Formula, Symmetry, Theory, Remark, Surface energy per unit area [J/m2]
Cu3VO4 (10-1) surface, C2/c, r2SCAN, may be polar, 0.6